Crystal, Space group, Theory, Result
Nb4VCrC2N4, Cm, PET-OMat-S (machine-learned potential), aggregate shear-wave velocity VS 5.002 km/s; elastic-constant Debye temperature TD 757.1 K
NiGaIO6, P-31c, r²SCAN, average Bader charge of Ni 1.42 e; average Bader charge of Ga 2.02 e; average Bader charge of I 3.62 e; average Bader charge of O -1.18 e